Formula & Symmetry & System & Method & Remark & Result \\
\hline
VMoB3 & Amm2, orthorhombic & 1/1 superlattice & DFT-HSE06 & - & density of states within about 0.4 eV of the Fermi level 0.281 states/eV per atom \\
ordered Sc0.875Ga0.125N & C2/m, monoclinic & neutral H interstitial defect (H_{i}), relative to the pure elements, supercell of 32 atoms & DFT-HSE06 & doubtful: it includes the strain energy of another functional's geometry & defect formation energy 1.04 eV \\